Calculated properties

## MoNb (space group Pm-3m)
DFT (PBEsol) results
crystallographic density Dx: 9.642 g cm⁻³
average nearest-neighbor distance: 2.764 Å
a-axis lattice constant: 3.192 Å
mean distance d_avg of the 12 nearest atoms from the Mo site: 2.907 Å

## MgZn2-type Re2Y
DFT (PBE) results
crystallographic density Dx: 13.65 g cm⁻³
average nearest-neighbor distance: 2.826 Å
a-axis lattice constant: 5.419 Å
lattice constant c: 8.829 Å
mean distance d_avg of the 16 nearest atoms from the Y site: 3.206 Å
experiment: a = 5.396, c = 8.819 Å (MgZn2 type (C14))

## ScBeKTe3 (space group Cmcm)
r2SCAN meta-GGA results
crystallographic density Dx: 4.36 g cm⁻³
E_compound − E_competing phases: 19 meV atom⁻¹
cohesive energy (E_coh): 3.71 eV/atom

## MnSe (space group P-3m1)
r2SCAN+rVV10 results
crystallographic density Dx: 4.59 g cm⁻³
E_compound − E_competing phases: 66 meV atom⁻¹
cohesive energy (E_coh): 3.95 eV/atom
experiment: MnSe (Fm-3m): cohesive energy = 680 kJ/mol, or 3.52 eV per atom (heats of formation); MnSe (cubic, Fm-3m): density = 5.45 g/cm³ (298 K)

## SrSO4 (space group P21/c)
r2SCAN+rVV10 results
crystallographic density Dx: 3.90 g cm⁻³
E_compound − E_competing phases: -328 meV atom⁻¹
cohesive energy (E_coh): 5.22 eV/atom
experiment: SrSO4 (celestine, Pnma): density = 3.96 g/cm³

## HfK2O3 (space group Immm)
r2SCAN meta-GGA results
crystallographic density Dx: 5.73 g cm⁻³
E_compound − E_competing phases: 156 meV atom⁻¹
cohesive energy (E_coh): 5.33 eV/atom

## ilmenite SnTiO3
r2SCAN meta-GGA results
crystallographic density Dx: 4.43 g cm⁻³
E_compound − E_competing phases: 11 meV atom⁻¹
cohesive energy (E_coh): 5.84 eV/atom

## Pt3Ta (space group P21/m)
r2SCAN+rVV10 results
crystallographic density Dx: 20.60 g cm⁻³
E_compound − E_competing phases: -97 meV atom⁻¹
cohesive energy (E_coh): 7.45 eV/atom
Fermi-level density of states: 0.32 per eV per atom

## Heusler GaPd2Li (space group Fm-3m)
r2SCAN meta-GGA results
crystallographic density Dx: 8.90 g cm⁻³
E_compound − E_competing phases: -56 meV atom⁻¹
cohesive energy (E_coh): 3.85 eV/atom
Fermi-level density of states: 0.44 per eV per atom

## Pd2RbSb2 (space group I4/mmm)
r2SCAN meta-GGA results
crystallographic density Dx: 6.43 g cm⁻³
E_compound − E_competing phases: 60 meV atom⁻¹
cohesive energy (E_coh): 3.29 eV/atom
Fermi-level density of states: 0.49 per eV per atom

## Cd2Lu15Na15O32 (space group C2)
HSE06 hybrid DFT results
crystallographic density Dx: 7.45 g cm⁻³

## V3Cl5F (space group P-1)
r2SCAN+U+rVV10 results
crystallographic density Dx: 3.21 g cm⁻³
E_compound − E_competing phases: 76 meV atom⁻¹